DFT results

a-ZTO (Zn:Sn = 71:29)
functional: r2SCAN+rVV10
remark: a learned potential made the glass
specific heat capacity in the harmonic approximation at 500 K: 0.512 J g⁻¹ K⁻¹
specific heat capacity in the harmonic approximation at 600 K: 0.526 J g⁻¹ K⁻¹